With PET-OMat-S (machine-learned potential), we obtain for TiCoNiAl in P4mm a volume of the unit cell of 50.98 Å³ and a number of formula units Z of 1.

Calculations on monoclinic Hf3Zr3As3P2N in Cm with PBEsol yield a volume of the unit cell of 418.9 Å³, a number of atoms in the cell of 24 and a volume per atom of 17.46 Å³.

With r²SCAN+rVV10, we obtain for B2 ScCu in Pm-3m a volume of the unit cell (Z = 1) of 33.52 Å³.

Calculations on monoclinic K2LuInO4 in P2/m with optB88-vdW yield a volume of the unit cell (8 atoms) of 121.4 Å³.

Calculations on In2GaAl2P5 in R3m with PBEsol yield a volume of the unit cell (hexagonal axes) of 668.6 Å³, a number of formula units Z of 3 and a volume per atom of 22.29 Å³.

With r2SCAN, we obtain for tetragonal Sc2AsS in I4_1/amd a volume of the unit cell of 306.7 Å³ and a number of atoms in the cell of 16.

Calculations on Ba2PbTeO6 in R-3 with r²SCAN+rVV10 yield a volume of the unit cell (hexagonal axes) of 481.2 Å³ and a number of formula units Z of 3.

With r2SCAN, we obtain for trigonal Rb2CuNiCl6 in P-3m1 a volume of the unit cell (10 atoms) of 247.6 Å³.